## Ba2Y2O5 in Ima2
HSE06 results
maximum phonon frequency at Γ (simulation cell): 649.4 cm-1

## ordered Si₀.₂₅Ge₀.₇₅ in I4̄2d
LDA results
maximum phonon frequency at Γ (simulation cell): 400.5 cm-1